Computed values

MS2 run on ZrTiSn2S4Se4, 2D sheet (remark: doubtful: it includes the strain energy of another functional's geometry) finished: mixing enthalpy ΔH_mix with respect to TiSnS2Se2 and ZrSnS2Se2 in the same 2D structure = 2.944 meV/atom
r²SCAN+rVV10 run on Li5PO [P2_1/m, #11] finished: density = 1.68 g/cm^3, E_coh = 3.35 eV atom⁻¹
r2SCAN meta-GGA run on Nb3V2Ge3 (niobium vanadium germanide) [P6_3/mcm, #193] finished: formation energy per atom = -0.50 eV atom⁻¹
DFT (PBE) run on zinc-blende GaN [F-43m], (110) surface, 6.4 Å film (remark: doubtful: it includes the strain energy of another functional's geometry) finished: surface formation energy = 2.00 J/m²
r²SCAN+U run on VF4 (vanadium fluoride) [P2_1/c, #14] finished: formation energy per atom = -2.99 eV atom⁻¹; vs experiment: formation enthalpy -335.4 kcal/mol, or -2.909 eV/atom (298 K)
HSE06@PBE run on hexagonal La2O3 [P-3m1, #164], biaxial ε∥ = +1.2%, (0001) plane finished: calculated smallest valence-to-conduction band gap at the same k-point = 5.813 eV; vs experiment: La2O3 (C-form, Ia-3): optical gap 5.6 eV (film, onset of strong absorption, UV absorption edge)
r²SCAN+rVV10 run on SrSb2O4 [C2, #5] finished: calculated electronic band gap = 1.88 eV
DFT (PBEsol) run on t-HfO2 finished: average high-frequency dielectric constant = 5.133, directionally averaged long-wavelength refractive index = 2.266, optical anisotropy Δn (ne − no) = -0.105; vs experiment: HfO2 (phase not stated): electronic permittivity 4 (refractive index squared), refractive index 2.08 (at 480 nm)